Simulation summary

compound, symmetry, system, theory, surface ionization energy [eV]
C6H4Cl3CsN2O3, P21/m, "(001) surface, ending in Cl (out of HCl) over Cl, C, C, H (out of HCl) and N, from the bulk band edges", HSE06, 6.5
Ba2SiTe2Se2, P2_1/m, "(10-1) surface, terminated by Ba over Te, from the bulk band edges", r2SCAN+rVV10, 4.2